First-principles data

formula	symmetry	system	method	remark	result
Ta3W2Mo	P4/mmm	-	r2SCAN meta-GGA	-	L* 75; redness (a*) 4; yellowness (b*) 0.00; chroma C* 4
Gd3YO6	R-3	-	r2SCAN meta-GGA	-	shortest Y–O bond length 2.24 Å; shortest Gd–O bond length 2.25 Å
Rb₃ScSb₂Te₆	C2/m	-	HSE06 hybrid DFT	-	calculated E_g (direct) 1.82 eV; calculated band gap with SOC 1.57 eV; calculated direct gap E_g,dir with spin-orbit coupling included 1.70 eV
TaRu₆Al₅	C2/m	Au at the Ru position (next to 7 Al, 6 Ru and 1 Ta), site fraction 1/18	HSE06 hybrid DFT	-	average DOS within approximately ±0.4 eV of the Fermi level 0.346 states/eV per atom
Cmc21 Sr2Nb2O7(010) on Fd-3m Ge(110)	-	-	r2SCAN+rVV10	-	interfacial work of separation 0.766 J m⁻²; shortest nearest-neighbour distance across the interface 1.99 Å; dipole potential step across the interface -1.04 eV
Ti₂IrPtCu₂Al₂	P4̄m2	Pb at the Al position, site fraction 1/8	DFT (PBEsol)	-	substitution energy E_sub 2.14 eV
MgZn₅S₃Te₃	P3m1	-	DFT (PBEsol)	-	lowest optical phonon frequency at Γ (imaginary shown as negative) 27.16 cm-1; lattice thermal conductivity at 300 K, averaged over x, y and z 5.386 W/m-K; lattice thermal conductivity perpendicular to the c axis at 300 K 6.277 W/m-K; directionally averaged lattice thermal conductivity at 300 K without isotope scattering 5.559 W/m-K
TlNpVCl₆	P3̄1c	-	r2SCAN+U	-	energy above hull (E_hull) 58 meV atom⁻¹; D_calc 4.13 g/cm3
NaZnAl₂N₃	P6₃/mmc	-	r2SCAN meta-GGA	-	E_f -0.74 eV atom⁻¹
K₃USb₂Se₆	C2/m	-	HSE06 hybrid DFT	-	calculated E_g (direct) 1.09 eV
Sr₂WInO₆	Fm3̄m	-	r2SCAN meta-GGA	-	D_calc 6.993 g/cm3; avg. NN distance r_NN 2.160 Å; length of lattice vector a 8.150 Å; mean bond length between the Sr site and its 12 nearest neighbours 2.882 Å
amorphous SiYON (23.1 at.% Si, 13 at.% Y, 60 at.% O and 3.8 at.% N)	-	-	r2SCAN meta-GGA	a learned potential made the glass	per-atom formation energy -3.106 eV atom⁻¹
amorphous Sn-W-Ga-O (cation ratio Sn:W:Ga = 79:13:8)	-	-	r2SCAN+rVV10	a learned potential made the glass; this method failed its lab check; its conductivities tend to be low	thermal conductivity at 300 K from Allen-Feldman theory 0.720 W/m-K; thermal diffusivity at 300 K 0.307 mm²/s
sodalite-type Cd₄Al₆O₁₂Te	-	-	r2SCAN meta-GGA	signs depend on the cell's orientation	r41 Pockels coefficient 1.88 pm/V
IrSbP	P21/c	Sb vacancy	HSE06 hybrid DFT	-	E(0/1−) - E_VBM 0.71 eV; E_CBM - E(0/1−) 0.75 eV; E(1−/2−) - E_VBM 0.98 eV; E_CBM - E(1−/2−) 0.47 eV
Cs2KRhCl6	Fm-3m	-	r2SCAN meta-GGA	-	calculated band gap 2.06 eV